| compound | symmetry | functional | interband ε2 (3 eV) | interband ε2 (5 eV) |
|---|---|---|---|---|
| Ga1 Ni3 Zn2 | P4/mmm | r²SCAN | 7.3 | 8.5 |